DFT results

AuCu5Br6 (P3m1, No. 156) by GFN1-xTB (tight binding) -> unit cell volume (Z = 1) 306.0 Å³, volume per atom 25.50 Å³
zirconium nitride (P63/mmc, No. 194) by SCAN -> unit cell volume (4 atoms) 48.13 Å³
LaNi2Si2 (I4/mmm, No. 139) by r²SCAN -> unit cell volume 162.7 Å³, number of formula units Z 2
LiZn3TaN4 (C2/m) by r²SCAN -> unit-cell volume 417.6 Å³, number of atoms in the cell 36
Al2NP (R3m) by r2SCAN-L -> conventional cell volume (hexagonal axes) 358.4 Å³, number of atoms in the cell 24
Rh2IrH (P-3m1, No. 164) by r²SCAN -> unit cell volume (Z = 1) 43.92 Å³, volume per atom 10.98 Å³
TlUCl6 (C2/m, No. 12) by r2SCAN+rVV10 -> volume of the unit cell (Z = 2) 474.7 Å³
Zr3C2N (P6322, No. 182) by PET-OMat-S (machine-learned potential) -> unit-cell volume (12 atoms) 153.4 Å³